formula, symmetry, case, functional, remark, result, experiment
Hf5Mn4Pt, No. 123, -, r²SCAN, -, nearest-neighbour bond length d(Hf–Mn) 2.71 Å; nearest-neighbour bond length d(Hf–Pt) 2.84 Å, -
Rb5Li6B11O22, No. 5, -, r²SCANh, -, calculated lowest direct bandgap 6.00 eV, -
PdAuV2S4, No. 164, -, r²SCAN, -, enthalpy of formation -0.83 eV/atom, -
Mg2Pd9Sb, No. 123, -, r²SCAN, -, plasma energy ħω_p 3.98 eV; rms electron group velocity at EF 3.39 ×10⁵ m/s; product of resistivity and mean free path 12.8 ×10⁻¹⁶ Ω m²; minimum plasma energy ħω_p 3.94 eV; maximum plasma energy ħω_p 4.05 eV; electrical resistivity times electron mean free path (ρ·λ) for transport along the best axis 11.1 ×10⁻¹⁶ Ω m², -
ZrP2S6, P42/m, electrons, r²SCAN + spin-orbit coupling, -, Seebeck coefficient at 900 K and a carrier concentration of 1e+18 cm⁻³ -648 uV/K; Seebeck coefficient at 900 K and a carrier concentration of 1e+19 cm⁻³ -450 uV/K; Seebeck coefficient at 900 K and a carrier concentration of 1e+20 cm⁻³ -261 uV/K; Seebeck coefficient at 900 K and a carrier concentration of 1e+21 cm⁻³ -111 uV/K, -
wulfenite (PbMoO4), I41/a, -, vdW-DF3-opt2, -, enthalpy of formation -1.97 eV/atom, "formation enthalpy = -1051.9 kJ/mol (wulfenite, 298.15 K)"
ZrFe4In, F-43m, -, r²SCAN, -, volume-normalized absorption cross section of a small nanosphere in water (400–700 nm) 15 μm²/μm³; volume-normalized absorption cross section of a small nanosphere in water (700–1350 nm) 5.4 μm²/μm³, -
Sn4GeS5Se5, No. 8, "freestanding sheet, 2 layers", rVV10, -, cleavage energy Ecl 0.40 J/m^2, -
BaBi3, No. 221, -, PBEsol + spin-orbit coupling, -, superconducting gap Δ 0.87 meV; relative spread of the superconducting gap 19 %; superconducting London penetration depth 66 nm; coherence length in the superconducting state 69 nm; phonon-enhanced Sommerfeld coefficient 13 mJ/(K² mol of formula units); total DOS at the Fermi level (both spins) 0.58 per eV per atom, -
CoPtGe2, P21/m, -, r²SCAN, -, shear modulus μ 85.2 GPa; Young's modulus E 219 GPa; Poisson's coefficient ν 0.28; density 11.4 g/cc; bulk modulus B 167 GPa; universal elastic anisotropy index 0.40, -
Ag3BiS3, R3c, -, r²SCAN, -, optical dielectric constant 8.51; ε_ionic 6.78; refractive index 2.92; linear birefringence 0.104; normal-incidence reflectance below the band gap 0.240; αel 27.2 Å³ per formula unit, -
"P-4m2 CdZnTe2(001) [zincblende (100)] on I-42d AgInTe2(001), fit 4", -, -, r²SCAN+rVV10, -, smallest atom-to-atom distance between the two slabs 2.78 Å, -
LiMoS2, No. 2, electron carriers, r²SCAN + spin-orbit coupling, "The undoped crystal's own electrons and holes change the coefficient by 10 μV/K or more up to 10¹⁸ per cm³ at 900 K, and the second set's often at heavier doping and lower temperature too. Those values hang on the gap, and on giving electrons and holes the same relaxation time. r2SCAN usually makes a gap too narrow. HSE06 gives these bands a gap of 1.59 eV", max. power factor/τ (T = 300 K) 18 ×10¹⁰ W/(m K² s); max. power factor/τ (T = 600 K) 28 ×10¹⁰ W/(m K² s); max. power factor/τ (T = 900 K) 30 ×10¹⁰ W/(m K² s), -
Y2NbRu2, Immm, -, r²SCAN, -, Ru-site Vzz 7.98 ×10²¹ V/m²; Ru quadrupolar asymmetry parameter ηQ 0.35; absolute value of eQV_zz/h at the ruthenium nucleus 88.7 MHz; maximum ruthenium nuclear quadrupole resonance (NQR) frequency 26.0 MHz, -
Ir(110) (Fm-3m) grown on Co2B(101) (I4/mcm), -, -, r²SCAN+rVV10, -, work of separation per unit area 5.54 J/m^2; shortest nearest-neighbour distance across the interface 2.06 Å; contact potential 0.491 eV, -
P4/mmm TiAl(110) on P63mc ZnS(10-10) [4H polytype], -, -, r²SCAN+rVV10, this method failed a lab check: work of separation, work of separation per unit area 1.40 J/m^2, -
CsGeB3O7, Pna21, -, r²SCAN, without LO-TO splitting, highest-frequency Γ mode without LO–TO splitting 1499 1/cm, -
Cu3TaTe2Se2, Cmm2, electrons, HSE06 + spin-orbit coupling, -, max. power factor/τ (T = 300 K) 15 ×10¹⁰ W/(m K² s); max. power factor/τ (T = 600 K) 30 ×10¹⁰ W/(m K² s); max. power factor/τ (T = 900 K) 36 ×10¹⁰ W/(m K² s), -
V-phase Ti4Ni4Si7, -, -, r²SCAN, -, shear modulus μ 112 GPa; Young's modulus E 279 GPa, -
FeSi, Pm-3m, +0.5% biaxial strain in the (111) plane, HSE, -, mean atomic volume 10.0 A^3/atom, -
ordered Sr0.8Ca0.2Se, No. 139, -, r²SCAN+rVV10, -, stiffness matrix element C11 87.6 GPa; stiffness matrix element C12 40.1 GPa; stiffness matrix element C13 15.5 GPa; stiffness matrix element C33 113 GPa; stiffness matrix element C44 23.8 GPa; stiffness matrix element C66 48.5 GPa, -
AlTiTaO6, P42nm, -, "r²SCAN with the gap of HSE06, with independent particles", -, "extinction coefficient k of the film at 193 nm 0.88; n (film, λ = 193 nm) 2.33", -
CuAsSe, No. 62, -, r²SCAN, -, per-atom electron population of the occupied Cu(3d) states 9.7; occupied Cu 3d band centre relative to EF -2.77 eV; per-atom electron population of the occupied As(4s) states 1.7; occupied As 4s band centre relative to EF -11.82 eV; per-atom electron population of the occupied As(4p) states 3.2; per-atom electron population of the occupied Se(4p) states 4.6, -
MgZnPtO4, No. 91, temperature: 300, r²SCAN, -, "max. principal κL (300 K, BTE, r2SCAN) 32.57 W/m-K; directionally averaged lattice thermal conductivity κl at 300 K for a monoisotopic composition (Peierls–Boltzmann equation, r2SCAN) 30.68 W/m-K; four-phonon scattering fraction for heat-carrying modes at 300 K from the Boltzmann transport equation with r2SCAN 4.0 %; Λ at κ_cum/κL = 0.5 (r2SCAN phonon BTE, 300 K) 249.9 nm; r2SCAN-BTE κl ∥ a at 300 K 29.00 W/m-K; b-axis lattice thermal conductivity at 300 K from the Boltzmann transport equation with r2SCAN 29.00 W/m-K", -